DFT results

At the HSE06 level, a Cr-on-Ti substitution in a-TiO2 (remark: this method missed its lab check; a learned potential made the glass; only 3 of 6 sites gave a value) shows a trap level σ over sites (vertical transition -2 → -1, energies from E_v) of 0.63 eV.
According to HSE06, H in an interstitial position in a-Nb2O5 (remark: this method missed its lab check; a learned potential made the glass; only 3 of 6 sites gave a value) has a trap level σ over sites (vertical transition 0 → +1, energies from E_v) of 0.02 eV.
According to HSE06, Ni in an interstitial position in a-ZrO2 (remark: this method missed its lab check; a learned potential made the glass) has a trap level σ over sites (vertical transition +3 → +2, energies from E_v) of 0.36 eV, a trap level σ over sites (vertical transition +2 → +1, energies from E_v) of 0.36 eV, a trap level σ over sites (vertical transition +1 → +2, energies from E_v) of 0.18 eV and a trap level σ over sites (vertical transition 0 → +1, energies from E_v) of 0.47 eV.
At the HSE06 level, a Zn-on-Al substitution in a-Al2O3 (remark: this method missed its lab check; a learned potential made the glass; only 2 of 6 sites gave a value) shows a trap level σ over sites (vertical transition -1 → 0, energies from E_v) of 0.05 eV.
At the HSE06 level, Tl on Si's site in amorphous Si3N4 (remark: this method missed its lab check in oxides; a learned potential made the glass) shows a trap level σ over sites (vertical transition -2 → -1, energies from E_v) of 0.76 eV, a trap level σ over sites (vertical transition -2 → -3, energies from E_v) of 0.82 eV and a trap level σ over sites (vertical transition -3 → -2, energies from E_v) of 0.60 eV.
According to HSE06, Ru on Hf's site in amorphous La2Hf2O7 (remark: this method missed its lab check; a learned potential made the glass; often inside a band) has a trap level σ over sites (vertical transition +1 → +2, energies from E_v) of 0.24 eV.
At the HSE06 level, a Ba-on-La substitution in a-La2O3 (remark: this method missed its lab check; a learned potential made the glass) shows a trap level σ over sites (vertical transition 0 → -1, energies from E_v) of 0.39 eV.
According to HSE06, an Os-on-Hf substitution in a-Hf2Si2N2O5 (remark: this method missed its lab check in oxides; a learned potential made the glass; often inside a band) has a trap level σ over sites (vertical transition +1 → +2, energies from E_v) of 0.39 eV.
According to HSE06, O vacancy in amorphous Sc2O3 (remark: this method missed its lab check; a learned potential made the glass; only 2 of 6 sites gave a value) has a trap level σ over sites (vertical transition -1 → -2, energies from E_v) of 0.03 eV.
According to HSE06, a H-on-O substitution in a-WO3 (remark: this method missed its lab check; a learned potential made the glass) has a trap level σ over sites (vertical transition 0 → +1, energies from E_v) of 0.22 eV.
At the HSE06 level, a Ti-on-Al substitution in a-Al3NO3 (remark: this method missed its lab check in oxides; a learned potential made the glass; only 2 of 6 sites gave a value) shows a trap level σ over sites (vertical transition 0 → -1, energies from E_v) of 0.49 eV.
At the HSE06 level, interstitial Ag in amorphous LaAlO3 (remark: this method missed its lab check; a learned potential made the glass; often inside a band) shows a trap level σ over sites (vertical transition +2 → +3, energies from E_v) of 0.22 eV.
At the HSE06 level, a Mo-on-Y substitution in a-Y2O3 (remark: this method missed its lab check; a learned potential made the glass; often inside a band) shows a trap level σ over sites (vertical transition 0 → -1, energies from E_v) of 0.07 eV.